compound  symmetry  theory  result
intermetallic Cr3Ru  #123  DFT-r2SCAN  plasma energy ħω_p 3.63 eV; rms Fermi velocity ⟨v_F²⟩^(1/2) 2.67 ×10⁵ m/s; product of electrical resistivity ρ and carrier mean free path λ 11.9 ×10⁻¹⁶ Ω m²; smallest principal plasma frequency 3.15 eV; highest plasma frequency ωp in any direction 3.85 eV; resistivity–mean free path product along the best axis 10.4 ×10⁻¹⁶ Ω m²
intermetallic Nb4CrRu3  #123  DFT-r2SCAN  plasma energy ħω_p 4.36 eV; rms Fermi velocity ⟨v_F²⟩^(1/2) 3.71 ×10⁵ m/s; product of electrical resistivity ρ and carrier mean free path λ 10.9 ×10⁻¹⁶ Ω m²; smallest principal plasma frequency 3.55 eV; highest plasma frequency ωp in any direction 4.72 eV; resistivity–mean free path product along the best axis 9.53 ×10⁻¹⁶ Ω m²
intermetallic Cu3Ag2Zn4  #12  DFT-r2SCAN  plasma energy ħω_p 8.90 eV; rms Fermi velocity ⟨v_F²⟩^(1/2) 12.6 ×10⁵ m/s; product of electrical resistivity ρ and carrier mean free path λ 8.06 ×10⁻¹⁶ Ω m²; smallest principal plasma frequency 8.44 eV; highest plasma frequency ωp in any direction 9.41 eV; resistivity–mean free path product along the best axis 7.42 ×10⁻¹⁶ Ω m²
intermetallic Ti2Nb6Mo  #2  DFT-r2SCAN  plasma energy ħω_p 4.85 eV; rms Fermi velocity ⟨v_F²⟩^(1/2) 3.62 ×10⁵ m/s; product of electrical resistivity ρ and carrier mean free path λ 8.54 ×10⁻¹⁶ Ω m²; smallest principal plasma frequency 4.55 eV; highest plasma frequency ωp in any direction 5.10 eV; resistivity–mean free path product along the best axis 7.79 ×10⁻¹⁶ Ω m²
K2InAs2 (potassium indium arsenide)  #12  r2SCAN+rVV10  plasma energy ħω_p 0.78 eV; rms Fermi velocity ⟨v_F²⟩^(1/2) 1.92 ×10⁵ m/s; product of electrical resistivity ρ and carrier mean free path λ 190 ×10⁻¹⁶ Ω m²; smallest principal plasma frequency 0.49 eV; highest plasma frequency ωp in any direction 1.11 eV; resistivity–mean free path product along the best axis 89.0 ×10⁻¹⁶ Ω m²
Ni8RuS8  Fm-3m  DFT-r2SCAN  plasma energy ħω_p 2.52 eV; rms Fermi velocity ⟨v_F²⟩^(1/2) 2.14 ×10⁵ m/s; product of electrical resistivity ρ and carrier mean free path λ 18.4 ×10⁻¹⁶ Ω m²; charge-current spin polarization Pj 0.0 %
Fe4Rh5  I4/mmm  DFT-r2SCAN  plasma energy ħω_p 4.38 eV; rms Fermi velocity ⟨v_F²⟩^(1/2) 3.47 ×10⁵ m/s; product of electrical resistivity ρ and carrier mean free path λ 10.3 ×10⁻¹⁶ Ω m²; smallest principal plasma frequency 3.90 eV; highest plasma frequency ωp in any direction 5.21 eV; resistivity–mean free path product along the best axis 7.51 ×10⁻¹⁶ Ω m²
intermetallic Ca11Zn4In9  #65  DFT-r2SCAN  plasma energy ħω_p 3.73 eV; rms Fermi velocity ⟨v_F²⟩^(1/2) 5.61 ×10⁵ m/s; product of electrical resistivity ρ and carrier mean free path λ 22.1 ×10⁻¹⁶ Ω m²; smallest principal plasma frequency 1.90 eV; highest plasma frequency ωp in any direction 5.56 eV; resistivity–mean free path product along the best axis 10.8 ×10⁻¹⁶ Ω m²
Cu3S2Cl2  #10  DFT-r2SCAN  plasma energy ħω_p 2.01 eV; rms Fermi velocity ⟨v_F²⟩^(1/2) 2.91 ×10⁵ m/s; product of electrical resistivity ρ and carrier mean free path λ 38.0 ×10⁻¹⁶ Ω m²; smallest principal plasma frequency 1.04 eV; highest plasma frequency ωp in any direction 2.74 eV; resistivity–mean free path product along the best axis 24.4 ×10⁻¹⁶ Ω m²
intermetallic Sr2MgPt3Al4  #115  DFT-r2SCAN  plasma energy ħω_p 4.63 eV; rms Fermi velocity ⟨v_F²⟩^(1/2) 5.41 ×10⁵ m/s; product of electrical resistivity ρ and carrier mean free path λ 12.9 ×10⁻¹⁶ Ω m²; smallest principal plasma frequency 3.06 eV; highest plasma frequency ωp in any direction 5.24 eV; resistivity–mean free path product along the best axis 9.99 ×10⁻¹⁶ Ω m²
intermetallic Nb5VMo4  #123  DFT-r2SCAN  plasma energy ħω_p 5.44 eV; rms Fermi velocity ⟨v_F²⟩^(1/2) 5.00 ×10⁵ m/s; product of electrical resistivity ρ and carrier mean free path λ 9.22 ×10⁻¹⁶ Ω m²; smallest principal plasma frequency 4.23 eV; highest plasma frequency ωp in any direction 5.95 eV; resistivity–mean free path product along the best axis 7.70 ×10⁻¹⁶ Ω m²
Ag2GeSbS4  #31  DFT-r2SCAN  plasma energy ħω_p 2.30 eV; rms Fermi velocity ⟨v_F²⟩^(1/2) 5.71 ×10⁵ m/s; product of electrical resistivity ρ and carrier mean free path λ 53.8 ×10⁻¹⁶ Ω m²; smallest principal plasma frequency 0.24 eV; highest plasma frequency ωp in any direction 3.85 eV; resistivity–mean free path product along the best axis 19.4 ×10⁻¹⁶ Ω m²
Mn3Sn2Ge  P6/mmm  DFT-r2SCAN  plasma energy ħω_p 4.24 eV; rms Fermi velocity ⟨v_F²⟩^(1/2) 5.72 ×10⁵ m/s; product of electrical resistivity ρ and carrier mean free path λ 16.8 ×10⁻¹⁶ Ω m²; smallest principal plasma frequency 3.41 eV; highest plasma frequency ωp in any direction 5.53 eV; resistivity–mean free path product along the best axis 11.7 ×10⁻¹⁶ Ω m²
intermetallic MoRh4Pt2  #1  DFT-r2SCAN  plasma energy ħω_p 3.46 eV; rms Fermi velocity ⟨v_F²⟩^(1/2) 2.83 ×10⁵ m/s; product of electrical resistivity ρ and carrier mean free path λ 12.9 ×10⁻¹⁶ Ω m²; smallest principal plasma frequency 2.68 eV; highest plasma frequency ωp in any direction 4.49 eV; resistivity–mean free path product along the best axis 8.43 ×10⁻¹⁶ Ω m²
La3ZnIn2  P4/mmm  DFT-r2SCAN  plasma energy ħω_p 3.17 eV; rms Fermi velocity ⟨v_F²⟩^(1/2) 3.96 ×10⁵ m/s; product of electrical resistivity ρ and carrier mean free path λ 24.4 ×10⁻¹⁶ Ω m²; smallest principal plasma frequency 3.12 eV; highest plasma frequency ωp in any direction 3.19 eV; resistivity–mean free path product along the best axis 23.2 ×10⁻¹⁶ Ω m²
intermetallic V8Cr2Co  #12  DFT-r2SCAN  plasma energy ħω_p 4.22 eV; rms Fermi velocity ⟨v_F²⟩^(1/2) 3.21 ×10⁵ m/s; product of electrical resistivity ρ and carrier mean free path λ 9.77 ×10⁻¹⁶ Ω m²; smallest principal plasma frequency 3.85 eV; highest plasma frequency ωp in any direction 4.59 eV; resistivity–mean free path product along the best axis 8.36 ×10⁻¹⁶ Ω m²
Pd2ZnIn  P4/mmm  DFT-r2SCAN  plasma energy ħω_p 7.00 eV; rms Fermi velocity ⟨v_F²⟩^(1/2) 8.83 ×10⁵ m/s; product of electrical resistivity ρ and carrier mean free path λ 9.40 ×10⁻¹⁶ Ω m²; smallest principal plasma frequency 6.69 eV; highest plasma frequency ωp in any direction 7.58 eV; resistivity–mean free path product along the best axis 9.30 ×10⁻¹⁶ Ω m²
Mg7Pd2In2  Immm  DFT-r2SCAN  plasma energy ħω_p 6.00 eV; rms Fermi velocity ⟨v_F²⟩^(1/2) 10.1 ×10⁵ m/s; product of electrical resistivity ρ and carrier mean free path λ 14.2 ×10⁻¹⁶ Ω m²; smallest principal plasma frequency 5.55 eV; highest plasma frequency ωp in any direction 6.49 eV; resistivity–mean free path product along the best axis 12.2 ×10⁻¹⁶ Ω m²
Zr2SbAs  #160  DFT-r2SCAN  plasma energy ħω_p 0.96 eV; rms Fermi velocity ⟨v_F²⟩^(1/2) 3.06 ×10⁵ m/s; product of electrical resistivity ρ and carrier mean free path λ 177 ×10⁻¹⁶ Ω m²; smallest principal plasma frequency 0.70 eV; highest plasma frequency ωp in any direction 1.06 eV; resistivity–mean free path product along the best axis 146 ×10⁻¹⁶ Ω m²
intermetallic BaCa5  #8  DFT-r2SCAN  plasma energy ħω_p 1.18 eV; rms Fermi velocity ⟨v_F²⟩^(1/2) 2.34 ×10⁵ m/s; product of electrical resistivity ρ and carrier mean free path λ 91.2 ×10⁻¹⁶ Ω m²; smallest principal plasma frequency 1.12 eV; highest plasma frequency ωp in any direction 1.22 eV; resistivity–mean free path product along the best axis 86.1 ×10⁻¹⁶ Ω m²
La12InSi5 (lanthanum indium silicide)  #71  DFT-r2SCAN  plasma energy ħω_p 1.37 eV; rms Fermi velocity ⟨v_F²⟩^(1/2) 1.62 ×10⁵ m/s; product of electrical resistivity ρ and carrier mean free path λ 46.6 ×10⁻¹⁶ Ω m²; smallest principal plasma frequency 1.19 eV; highest plasma frequency ωp in any direction 1.60 eV; resistivity–mean free path product along the best axis 36.0 ×10⁻¹⁶ Ω m²
MgVRuIr  F-43m  DFT-r2SCAN  plasma energy ħω_p 1.67 eV; rms Fermi velocity ⟨v_F²⟩^(1/2) 3.98 ×10⁵ m/s; product of electrical resistivity ρ and carrier mean free path λ 76.1 ×10⁻¹⁶ Ω m²
intermetallic Cu5AuGa2  #139  DFT-r2SCAN  plasma energy ħω_p 8.05 eV; rms Fermi velocity ⟨v_F²⟩^(1/2) 10.6 ×10⁵ m/s; product of electrical resistivity ρ and carrier mean free path λ 8.29 ×10⁻¹⁶ Ω m²; smallest principal plasma frequency 7.79 eV; highest plasma frequency ωp in any direction 8.17 eV; resistivity–mean free path product along the best axis 8.22 ×10⁻¹⁶ Ω m²
HfTaMo14  Cmmm  DFT-r2SCAN  plasma energy ħω_p 6.97 eV; rms Fermi velocity ⟨v_F²⟩^(1/2) 7.85 ×10⁵ m/s; product of electrical resistivity ρ and carrier mean free path λ 8.52 ×10⁻¹⁶ Ω m²; smallest principal plasma frequency 6.52 eV; highest plasma frequency ωp in any direction 7.24 eV; resistivity–mean free path product along the best axis 7.86 ×10⁻¹⁶ Ω m²
Sr3Rh6As5  Pmmn  DFT-r2SCAN  plasma energy ħω_p 2.42 eV; rms Fermi velocity ⟨v_F²⟩^(1/2) 3.27 ×10⁵ m/s; product of electrical resistivity ρ and carrier mean free path λ 30.1 ×10⁻¹⁶ Ω m²; smallest principal plasma frequency 1.03 eV; highest plasma frequency ωp in any direction 3.17 eV; resistivity–mean free path product along the best axis 18.6 ×10⁻¹⁶ Ω m²
Ba6Ge2I3Cl  C2/m  r2SCAN+rVV10  plasma energy ħω_p 0.39 eV; rms Fermi velocity ⟨v_F²⟩^(1/2) 1.52 ×10⁵ m/s; product of electrical resistivity ρ and carrier mean free path λ 547 ×10⁻¹⁶ Ω m²; smallest principal plasma frequency 0.07 eV; highest plasma frequency ωp in any direction 0.55 eV; resistivity–mean free path product along the best axis 268 ×10⁻¹⁶ Ω m²
CaCuMnSe3  P21/m  DFT-r2SCAN  plasma energy ħω_p 1.67 eV; rms Fermi velocity ⟨v_F²⟩^(1/2) 2.12 ×10⁵ m/s; product of electrical resistivity ρ and carrier mean free path λ 40.3 ×10⁻¹⁶ Ω m²; smallest principal plasma frequency 1.15 eV; highest plasma frequency ωp in any direction 1.93 eV; resistivity–mean free path product along the best axis 31.5 ×10⁻¹⁶ Ω m²
intermetallic Pd4Pt3Ag2  #12  DFT-r2SCAN  plasma energy ħω_p 4.91 eV; rms Fermi velocity ⟨v_F²⟩^(1/2) 3.29 ×10⁵ m/s; product of electrical resistivity ρ and carrier mean free path λ 7.89 ×10⁻¹⁶ Ω m²; smallest principal plasma frequency 3.47 eV; highest plasma frequency ωp in any direction 6.11 eV; resistivity–mean free path product along the best axis 5.28 ×10⁻¹⁶ Ω m²
intermetallic Zr4Ir  #87  DFT-r2SCAN  plasma energy ħω_p 4.09 eV; rms Fermi velocity ⟨v_F²⟩^(1/2) 3.66 ×10⁵ m/s; product of electrical resistivity ρ and carrier mean free path λ 11.6 ×10⁻¹⁶ Ω m²; smallest principal plasma frequency 3.56 eV; highest plasma frequency ωp in any direction 4.99 eV; resistivity–mean free path product along the best axis 7.85 ×10⁻¹⁶ Ω m²
Ca3Zn6Ge5 (calcium zinc germanide)  #59  DFT-r2SCAN  plasma energy ħω_p 3.90 eV; rms Fermi velocity ⟨v_F²⟩^(1/2) 6.75 ×10⁵ m/s; product of electrical resistivity ρ and carrier mean free path λ 23.6 ×10⁻¹⁶ Ω m²; smallest principal plasma frequency 1.86 eV; highest plasma frequency ωp in any direction 4.92 eV; resistivity–mean free path product along the best axis 15.1 ×10⁻¹⁶ Ω m²
intermetallic SrYPt2Zn2  #164  DFT-r2SCAN  plasma energy ħω_p 4.66 eV; rms Fermi velocity ⟨v_F²⟩^(1/2) 5.03 ×10⁵ m/s; product of electrical resistivity ρ and carrier mean free path λ 13.2 ×10⁻¹⁶ Ω m²; smallest principal plasma frequency 3.07 eV; highest plasma frequency ωp in any direction 5.28 eV; resistivity–mean free path product along the best axis 11.0 ×10⁻¹⁶ Ω m²
intermetallic Y10RuIn3  #194  DFT-r2SCAN  plasma energy ħω_p 1.37 eV; rms Fermi velocity ⟨v_F²⟩^(1/2) 1.59 ×10⁵ m/s; product of electrical resistivity ρ and carrier mean free path λ 46.8 ×10⁻¹⁶ Ω m²; smallest principal plasma frequency 1.06 eV; highest plasma frequency ωp in any direction 1.50 eV; resistivity–mean free path product along the best axis 39.1 ×10⁻¹⁶ Ω m²